Q: What does HSE06 with spin-orbit coupling give for ZnGeSb₂ [Pmma]?
A: The bandgap calculated using HSE06 with SOC is 0.00 eV and the signed inversion gap at the HSE06 level (positive if normal, negative if inverted) is -0.49 eV.